Calculated properties

Within r2SCAN, La7Zn in Fm-3m is found to have a ratio of absorption cross-section to particle volume for a small sphere suspended in water at wavelengths of 400 to 700 nm of 12 μm²/μm³ and a ratio of absorption cross-section to particle volume for a small sphere suspended in water at wavelengths of 700 to 1350 nm of 2.5 μm²/μm³. tetragonal Cu4Sn in No. 87 (ε_biax = +1.6% in the (001) plane, all other strains zero) was studied in PBEsol, where its frequency of the lowest Γ-point optical mode (negative values denote imaginary frequencies) equals 94.53 cm^-1. rhombohedral Hf2AsP in No. 160 was studied in r2SCAN, where its ΔH_f equals -1.3 eV atom⁻¹. orthorhombic CuMg14FeO16 in No. 47 was studied in r2SCAN+U, where its copper 3d occupation number per atom equals 9.5, its band center ε_3d − E_F of occupied Cu states equals -2.13 eV, its iron 3d occupation number per atom equals 6.0, its band center ε_3d − E_F of occupied Fe states equals -4.99 eV, its oxygen 2p occupation number per atom equals 5.5 and its band center ε_2p − E_F of occupied O states equals -4.30 eV.